crystal; symmetry; theory; result
rhombohedral intermetallic Rh4Pd2Pt; No. 166; PBEsol; "unit cell volume (hexagonal axes, Z = 3) 294.4 Å³; volume per atom 14.02 Å³"
orthorhombic CuMgPCl; No. 25; PBE; "unit cell volume (4 atoms) 91.27 Å³; volume per atom 22.82 Å³"
CdHgSeTe; Pmm2; Stillinger-Weber (force field); "unit cell volume 123.1 Å³; number of atoms in the cell 4"
tetragonal LaVO4; I41/amd; AM05; "unit cell volume 365.4 Å³; number of atoms in the cell 24"
tetragonal intermetallic YSc2Al; No. 123; r2SCAN; "unit cell volume 94.92 Å³; number of formula units Z 1"
rhombohedral intermetallic YFe6Co7; No. 167; r2SCAN; "unit cell volume (hexagonal axes) 1086 Å³; number of formula units Z 6; volume per atom 12.93 Å³"
orthorhombic Th2ONTe2; No. 71; r2SCAN+rVV10; "unit cell volume 560.4 Å³; number of formula units Z 4"
orthorhombic ScAgBaTe2Se; No. 63; r2SCAN+rVV10; "unit cell volume (24 atoms) 681.8 Å³; volume per atom 28.41 Å³"
HfPdCoSi2; I-4m2; PBEsol; unit cell volume (Z = 2) 141.6 Å³
trigonal chromium thorium ruthenium oxide CrThRuO6; No. 163; r2SCAN+rVV10; "unit cell volume 224.1 Å³; number of formula units Z 2"
trigonal intermetallic MgPd2In2; No. 164; r2SCAN+rVV10; "unit cell volume 95.30 Å³; number of atoms in the cell 5"
trigonal potassium copper iridium sulfide KCuIr2S4; No. 164; r2SCAN; unit cell volume (8 atoms) 154.0 Å³
rhombohedral ordered Ge0.7Si0.3; No. 160; Tersoff (force field); "unit cell volume (hexagonal axes) 654.2 Å³; number of atoms in the cell 30"
orthorhombic bismuth copper vanadium oxide BiCuVO5; No. 19; r2SCAN; "unit cell volume (32 atoms) 431.4 Å³; volume per atom 13.48 Å³"
hexagonal hafnium titanium antimonide HfTiSb; No. 189; r2SCAN; "unit cell volume 180.9 Å³; number of formula units Z 3; volume per atom 20.10 Å³"
Heusler AlMnNi2; -; r2SCAN; "unit cell volume 191.7 Å³; number of atoms in the cell 16; volume per atom 11.98 Å³"
monoclinic SiSn; No. 8; r2SCAN; "unit cell volume 322.6 Å³; number of formula units Z 6; volume per atom 26.89 Å³"
monoclinic yttrium scandium aluminum nitride YScAlN3; No. 8; PET-OMAD-S (machine-learned potential); "unit cell volume 270.0 Å³; number of atoms in the cell 24; volume per atom 11.25 Å³"
rhombohedral francium potassium fluoride FrKF2; No. 166; PBEsol; "unit cell volume (hexagonal axes) 279.3 Å³; number of formula units Z 3"
hcp Cu; No. 194; optB88-vdW; "unit cell volume 23.64 Å³; number of atoms in the cell 2; volume per atom 11.82 Å³"
hexagonal scandium cobalt silicide Sc2Co3Si; No. 194; r2SCAN+rVV10; unit cell volume (Z = 2) 164.5 Å³
tetragonal yttrium copper silicide YCu4Si2; No. 139; r2SCAN; "unit cell volume 195.2 Å³; number of formula units Z 2"
tetragonal yttrium gallium tin silicide YGaSnSi; No. 123; MACE-MPA-0 (machine-learned potential); "unit cell volume 170.4 Å³; number of formula units Z 2"
orthorhombic Be4PoSe3; No. 25; r2SCAN+rVV10; "unit cell volume 150.9 Å³; number of atoms in the cell 8; volume per atom 18.86 Å³"